Calculated properties

Compound & Space group & Case & Functional & Result \\
\hline
Ca4Pd2Pt & R-3m & - & DFT (r2SCAN) & shear elastic modulus 21.9 GPa; Young's modulus (Y) 57.0 GPa; ν 0.30; density 5.50 g/cc; B 47.7 GPa; A^U 0.37 \\
orthorhombic Ba3MgGeN4 & No. 52 & - & hybrid DFT (HSE06) & computed direct gap E_g^dir 2.58 eV; computed band gap with SOC 2.37 eV \\
tetragonal NbW9 & No. 123 & (111) facet & DFT (r2SCAN) & surface energy per unit area 3.60 J/m² \\
tetragonal CuScOTe & No. 129 & - & DFT (r2SCAN) & average Bader charge of Cu 0.23 e; average Bader charge of Sc 1.99 e; average Bader charge of O -1.37 e; average Bader charge of Te -0.84 e \\
rhombohedral SrPtSi2 & No. 166 & - & DFT (r2SCAN) & 4d-projected local density of states at the Fermi level per eV per strontium atom 0.29; 5d-projected local density of states at the Fermi level per eV per platinum atom 0.13; 3p-projected local density of states at the Fermi level per eV per silicon atom 0.26 \\
podlesnoite (BaCa2(CO3)2F2) & - & - & DFT (r2SCAN) & average Bader charge of Ba 1.72 e; average Bader charge of Ca 1.66 e; average Bader charge of C 2.33 e; average Bader charge of O -1.34 e; average Bader charge of F -0.85 e \\
Ruddlesden–Popper Ca3Mn2O7 & No. 36 & at a temperature of 300 K & r²SCAN+U & frequency at which the normalised accumulated lattice thermal conductivity for 100 nm crystallites reaches 50% 87 1/cm; frequency at which the normalised accumulated lattice thermal conductivity for 100 nm crystallites reaches 90% 359 1/cm \\
orthorhombic CaMg2Al & No. 63 & - & DFT (r2SCAN) & shear elastic modulus 26.2 GPa; Young's modulus (Y) 64.0 GPa; ν 0.22; density 1.90 g/cc; B 37.6 GPa; A^U 0.89 \\